Simulation summary

Q: What does r²SCAN give for GeSc2Se2Te2 [R-3m]?
A: The energy of formation is -0.66 eV/atom.